Calculated properties

Within r2SCAN, chalcopyrite AlAgS$_{2}$ is found to have a formation energy from the elements of -0.91 eV atom⁻¹.

Within r2SCAN+rVV10 with HSE06 band edges, Pb vacancy in PbS [Cmcm] (remark: further charges may be stable) is found to have a transition level ε(-2/+2) measured from the VBM of 0.47 eV and a transition level ε(-2/+2) measured down from the CBM of 1.15 eV.

ZrAg$_{2}$MgSe$_{4}$ [I-4] ((001) in-plane biaxial strain of +2.4%) was studied in AM05, where its CBM effective mass equals 0.69 m_e.

Within r2SCAN with HSE06 band edges, S on Te's site in Cu2CdGeTeS3 [Cm] (in the growth that favours it most) (remark: Its formation energy is below zero at every Fermi level, so either the crystal takes up this defect in bulk, or a competing phase that would limit it isn't listed) is found to have a formation energy ΔE$_{f}$ with the Fermi level at the center of the bandgap of -0.15 eV.

A 2D sheet of MgI$_{2}$ [R-3m] (1-layer) was studied in LDA, where its cleavage energy equals 0.14 J/m2.

Within r2SCAN, Ti2CrIr2AuAl2 [P-4m2] is found to have an intraband plasma frequency of 3.01 eV, a v$_{F}$,rms of 3.30 ×10⁵ m/s, a product of resistivity and mean free path of 21.1 ×10⁻¹⁶ Ω m², a minimum plasma energy ħω_p of 2.95 eV, a maximum Drude plasma frequency of 3.12 eV and a ρ$_{0λ}$ along the best axis of 18.5 ×10⁻¹⁶ Ω m².

Within r2SCAN, Cu$_{2}$BaF$_{7}$ [C2/c] is found to have a calculated energy band gap of 0.00 eV.

Within r2SCAN+rVV10, Ba2SnBiAs [P21/m] is found to have an atomic volume of 39.3 Å³ per atom.

Within HSE06, AgY$_{2}$NaSe$_{4}$ [P2/m] is found to have a d$_{min}$(Se–first shell) of 2.858 Å and a maximum distance from Se to its first-shell neighbors of 2.990 Å.

Cu vacancy in Cu3GaAl2Se6 [C2] (site 2b at 0 0.25 0.5) was studied in r2SCAN with HSE06 band edges, where its transition level ε(-1/0) measured from the VBM equals 0.08 eV and its transition level ε(-1/0) measured down from the CBM equals 1.83 eV.

RbLa(SeO3)2 [C2/c] was studied in r2SCAN+rVV10, where its formation energy from the elements equals -1.96 eV atom⁻¹.

BiPd$_{5}$As [P4/mmm] was studied in r2SCAN, where its perceptual lightness L* equals 81, its color coordinate a* equals -1, its CIE b* equals 6 and its C* (CIELAB color) equals 6.